r2SCAN shifted to the HSE06 gap+SOC gives LiPaN2 [I41/amd] a theoretical E_onset − Eg of 0.19 eV, an energy at which direct absorption first reaches 10 per micrometre of 3.32 eV, a coefficient of direct absorption for 589 nm light of 0.00 per μm and a limiting efficiency of a 0.5-micrometre-thick solar cell based on the direct absorption spectrum of 10.0 %.
r2SCAN shifted to the HSE06 gap+SOC predicts that Bi3SbS6 [P21/m] has a theoretical E_onset − Eg of 0.12 eV, an energy at which direct absorption first reaches 10 per micrometre of 1.80 eV, a coefficient of direct absorption for 589 nm light of 19 per μm and a limiting efficiency of a 0.5-micrometre-thick solar cell based on the direct absorption spectrum of 29.3 %.
r2SCAN+rVV10 shifted to the HSE06 gap gives Bi2TeSCl2 [P3m1] a theoretical E_onset − Eg of 0.09 eV, an energy at which direct absorption first reaches 10 per micrometre of 2.77 eV, a coefficient of direct absorption for 589 nm light of 1.0 per μm and a limiting efficiency of a 0.5-micrometre-thick solar cell based on the direct absorption spectrum of 20.9 %.
r2SCAN shifted to the HSE06 gap gives PdClF2 [P1] a theoretical E_onset − Eg of 0.13 eV, an energy at which direct absorption first reaches 10 per micrometre of 1.91 eV, a coefficient of direct absorption for 589 nm light of 54 per μm and a limiting efficiency of a 0.5-micrometre-thick solar cell based on the direct absorption spectrum of 26.6 %.